| Crystal | Symmetry | Case | Method | Remark | Result |
|---|---|---|---|---|---|
| CuCr4VS8 | F-43m | - | r²SCAN | - | bulk modulus B 97 GPa |
| RbSiH5 | Ima2 | - | r²SCAN | - | electron effective mass along the c axis 0.46 m_0; effective electron mass in the a direction 0.46 m_0; me* along b 0.59 m_0 |
| Gd3Ni2Pb | Pmmn | - | r²SCAN | the magnetic order is undecided | maximum local magnetic moment 7.14 μ_B; net magnetization 0.00 T; modulus of the electron spin polarization P(EF) 0.00 %; energy gain of the FM state over the most stable alternative spin configuration -1 meV per magnetic atom |
| Fr2SnCl4 | I4/mmm | - | rMS-RPBEl | - | calculated lowest direct band-gap energy E_dir 1.965 eV |
| In2Te3 | Cc | - | r2SCAN+SOC | The undoped crystal's own electrons and holes change the coefficient by 10 μV/K or more up to 10¹⁸ per cm³ at 900 K, and the second set's often at heavier doping and lower temperature too. Those values hang on the gap, and on giving electrons and holes the same relaxation time. r2SCAN usually makes a gap too narrow. HSE06 gives these bands a gap of 1.03 eV | σ/τ (undoped, best-conducting axis, 600 K) 0.0023 ×10¹⁸ per Ω m s; σ/τ (undoped, best-conducting axis, 900 K) 0.047 ×10¹⁸ per Ω m s; relaxation-time-normalized conductivity at 600 K (undoped, second-highest principal value) 0.0017 ×10¹⁸ per Ω m s; relaxation-time-normalized conductivity at 900 K (undoped, second-highest principal value) 0.037 ×10¹⁸ per Ω m s; smallest principal value of intrinsic σ/τ at 600 K 0.0015 ×10¹⁸ per Ω m s; smallest principal value of intrinsic σ/τ at 900 K 0.034 ×10¹⁸ per Ω m s |
| Ag2HgGeSe3S | Cm | - | r2SCAN+rVV10 | - | frequency-pressure slope of the highest phonon mode 10.4 cm-1/GPa; mode Grüneisen parameter of the highest-frequency phonon 1.23; minimum mode Grüneisen parameter for frequencies at or above 50 cm-1 -0.6; modulus of volume elasticity 43 GPa |
| Sc3Se4 | Cmmm | (010) surface, ending in ScSe2 over Sc2Se2 | r²SCAN | - | work function 4.39 eV |
| La4SiAs2Se | P2/m | P substitutional on Si, 1 out of 4 | HSE06 | doubtful: the average over energy may be far from the value at the Fermi level itself, and can even change the other way | average DOS within approximately ±0.4 eV of the Fermi level 0.159 states/eV per atom |
| MgPd2Si | Cmcm | - | r²SCAN | - | calculated band-gap energy 0.00 eV |
| NaLaSe2 | R-3m | - | r2SCAN+rVV10 | - | single-axis rms displacement u_rms (Na, 298 K) 0.147 Å; single-axis rms displacement u_rms (La, 298 K) 0.097 Å; single-axis rms displacement u_rms (Se, 298 K) 0.103 Å |
| In0.25Ga0.75As/AlAs0.5625Sb0.4375 on InP(001) | - | - | HSE06+SOC | - | CBM of AlAs0.5625Sb0.4375 relative to In0.25Ga0.75As 0.762 eV; VBM of In0.25Ga0.75As relative to AlAs0.5625Sb0.4375 0.182 eV; calculated Eg(In0.25Ga0.75As) 0.609 eV; calculated Eg(AlAs0.5625Sb0.4375) 1.55 eV |
| a-ZnInSnOx (Zn:In:Sn = 46:30:24) | - | - | r2SCAN+rVV10 | a learned potential made the glass | mass per unit volume 6.429 g/cm^3; E 115 GPa; mean coordination of the cations 5.13; bond length averaged over all bonds 2.080 Å; E_form -1.70 eV atom⁻¹ |
| Zn2FeAl3O8 | R-3m | at 600 K | r2SCAN+U | - | lattice thermal conductivity along the a axis 11 W m-1 K-1; LTC along the b-axis 11 W m-1 K-1; κL along c 12 W m-1 K-1 |
| CoNi2Rh | Ama2 | - | r²SCAN | - | magnetization M 1.15 μ_B/atom |
| langasite-type La3Ga5GeO14 | - | - | HSE06 | - | optical dielectric constant 3.61; index of refraction 1.90; linear birefringence 0.006; reflectivity below the band gap 0.096; electronic contribution to the polarizability 33.0 Å³ per formula unit |
| NiSbS | P2_1/c | - | r²SCAN | - | mean net atomic charge of Ni from Bader analysis 0.21 e; mean net atomic charge of Sb from Bader analysis 0.52 e; mean net atomic charge of S from Bader analysis -0.73 e |
| tetragonal Ag2BaGeS4(001)/cubic PbS(100) stack | - | - | r2SCAN+rVV10 with HSE06 band edges | - | VBM of Ag2BaGeS4 relative to PbS -0.688 eV; CBM of Ag2BaGeS4 relative to PbS 0.495 eV |
| Li2BaAsH | Cmcm | - | r2SCAN shifted to the HSE06 gap | - | calculated absorption onset energy minus bandgap 0.37 eV; lowest photon energy with direct absorption coefficient α_dir ≥ 10 μm⁻¹ 2.64 eV; direct absorption coefficient at 589 nm 1.0 per μm; ideal PCE at 0.5 μm absorber thickness (direct transitions only) 18.1 % |
| Pnma GeSe(100) on P41212 TeO2(110), fit 2 | - | - | r2SCAN+rVV10 with HSE06 band edges | - | VBM of GeSe relative to TeO2 1.23 eV; CBM of GeSe relative to TeO2 -1.56 eV |
| NbWMo2Rh2 | Imm2 | - | HSE06 | - | atomic volume 15.5 Å^3/atom |
| CoAlSi | P2_1/m | - | r²SCAN | - | elastic constant C11 354 GPa; elastic constant C12 107 GPa; elastic constant C13 76.5 GPa; elastic constant C22 233 GPa; elastic constant C23 80.7 GPa; elastic constant C33 284 GPa |
| SrPb2CdCl8 | P2/m | - | r2SCAN+rVV10 | - | effective mass of holes at an angle of 15° to [101] 0.56 m_0; effective mass of holes at an angle of 16° to [10−1] 2.0 m_0; mh* (∥ b) 3.7 m_0 |
| LuB12 | Fm-3m | in the unit cell of NpB12 | r²SCAN | - | average DOS within approximately ±0.4 eV of the Fermi level 0.070 states/eV per atom |
| Ni2CrTi3(PO4)6 | R3 | - | r2SCAN+U | - | atomic volume 12.0 Å^3/atom |
| Ca2YMoO6 | P2_1/c | - | HSE06 | - | optical dielectric constant 4.36; index of refraction 2.09; linear birefringence 0.039; reflectivity below the band gap 0.124; electronic contribution to the polarizability 16.3 Å³ per formula unit |
| PdCu5Ag3 | Imm2 | - | PBEsol | - | atomic volume 13.6 Å^3/atom |
| HfCrMn | Imma | - | r²SCAN | - | net magnetization 0.012 T; spin polarization at the Fermi level 6 % |
| KBiMgI6 | P312 | - | r2SCAN+rVV10 | - | energy above the ground-state hull 29 meV atom⁻¹; E_coh 2.54 eV atom⁻¹; crystal density 4.50 g/cm^3; ΔHf (incl. SOC) -0.941 eV atom⁻¹ |
| AlGaSb2(001) with a PdCu overlayer | - | - | r²SCAN | - | interfacial energy -0.62 J m-2 |
| trirutile ZnTa2O6 | - | - | r²SCAN | - | unit-cell edge length a 4.739 Å; cell parameter along the c axis 9.189 Å; crystal density 8.420 g/cm^3; average nearest-neighbor distance 1.993 Å |
| cubic YB6(111) on a hexagonal GaN(11-20) substrate | - | - | r2SCAN+rVV10 with HSE06 band edges | this method failed a lab check: a barrier's change between two metals on one substrate | electron barrier height 1.40 eV; hole barrier height 1.80 eV |
| Sr8As2P3 | Cmmm | - | r2SCAN+rVV10 | - | density of states at the Fermi level 0.19 per eV per atom |